Simulation summary

r2SCAN+U gives Cr₃K₂F₉ [#8] a cell volume (28 atoms) of 399.0 Å³.

HSE gives Te [#152] a cell volume of 109.6 Å³ and a number of atoms in the cell of 3.

SevenNet-l3i5 (machine-learned potential) gives HfSn3Se8 [Pmmm] (remark: doubtful: it relaxed to a cell whose proportions differ from the given one's by over 8%) a cell volume of 322.8 Å³ and a number of formula units Z of 1.

r²SCAN predicts that Al₄Ir₅Hf [#123] has a cell volume (Z = 1) of 141.6 Å³.

r2SCAN+rVV10 gives Ac₅SrTe₈ [#82] a cell volume (28 atoms) of 985.9 Å³.

r²SCAN gives AuAgMg₂ [#225] a cell volume of 280.9 Å³, a number of atoms in the cell of 16 and a volume per atom of 17.55 Å³.

r²SCAN predicts that Mo₈V₂Ge₃Si₃ [#5] has a cell volume of 457.1 Å³ and a number of atoms in the cell of 32.

r2SCAN+U gives Rb4Np3PuO12 [C2/m] a cell volume of 649.6 Å³ and a number of formula units Z of 2.

r²SCAN gives AgNiSr₂ [#194] a cell volume (Z = 2) of 263.4 Å³ and a volume per atom of 32.93 Å³.

GGA-PBEsol predicts that rutile MoO₂ has a cell volume (Z = 2) of 64.61 Å³ and a volume per atom of 10.77 Å³.

HSE predicts that D022 Al₃Ti has a cell volume of 125.3 Å³ and a number of formula units Z of 2.

GGA-PBE gives SiGeO₄ [#20] a cell volume of 367.2 Å³, a number of formula units Z of 4 and a volume per atom of 15.30 Å³.

r2SCAN+U gives W₂Ti₃O₁₂ [#12] a cell volume (68 atoms) of 859.5 Å³.

MACE-MPA-0 (machine-learned potential) gives H₂CdSiO₄ [#6] a cell volume (8 atoms) of 68.94 Å³.

revPBE+D3 gives PbO-type FeTe a cell volume (4 atoms) of 79.28 Å³ and a volume per atom of 19.82 Å³.

GGA-PBE gives NpRh2As2 [I4/mmm] a cell volume of 178.2 Å³, a number of atoms in the cell of 10 and a volume per atom of 17.82 Å³.

r²SCAN predicts that Nb₃ZrScC₃N₂ [#160] has a cell volume (hexagonal axes, 30 atoms) of 343.5 Å³ and a volume per atom of 11.45 Å³.

GGA-PBEsol predicts that ordered Sc₀.₂₅In₀.₇₅N [#156] has a cell volume (8 atoms) of 120.5 Å³.

r²SCAN predicts that TiMoGa2Ge2 [P1] has a cell volume (Z = 2) of 185.0 Å³.

r²SCAN gives orthorhombic Al₆Mn a cell volume of 425.0 Å³, a number of atoms in the cell of 28 and a volume per atom of 15.18 Å³.

BLYP predicts that Co₃YB₂ [#191] has a cell volume (6 atoms) of 67.86 Å³.

PET-OMat-S (machine-learned potential) predicts that Sn₄Cu₃Au [#12] has a cell volume (16 atoms) of 329.8 Å³.

GGA-PBEsol predicts that PbGe3 [R-3m] has a cell volume (hexagonal axes) of 650.2 Å³, a number of atoms in the cell of 24 and a volume per atom of 27.09 Å³.

PBEsol+D3(BJ) predicts that InAs [#205] has a cell volume of 394.4 Å³, a number of atoms in the cell of 16 and a volume per atom of 24.65 Å³.